* cubic ThTe (Pm3̄m): r2SCAN+rVV10 shear elastic modulus 57.4 GPa, E 142 GPa
* CuC2S2O6F6 (P-1): r2SCAN+rVV10 shear elastic modulus 12.3 GPa, E 30.9 GPa, Poisson ratio 0.25, volumetric mass density 2.89 g cm⁻³, B 20.4 GPa, universal anisotropic index 1.6